Simulation summary

Mg2ScZn6 (P6/mmm), on the lattice of Mg2TiZn6 / LDA / average DOS within approximately ±0.2 eV of the Fermi level 0.447 states/eV per atom
tetragonal W₂B (I4/mcm), -2.25% [001] uniaxial strain, lateral dimensions fixed / MS-PBEl / average DOS within approximately ±0.2 eV of the Fermi level 0.571 states/eV per atom
LuV2 (P6/mmm) / AM05 / average DOS within approximately ±0.2 eV of the Fermi level 1.231 states/eV per atom / average v_F 2.321 10⁵ m/s
IrCuGaAl (Cmme) / r2SCAN / average DOS within approximately ±0.2 eV of the Fermi level 0.082 states/eV per atom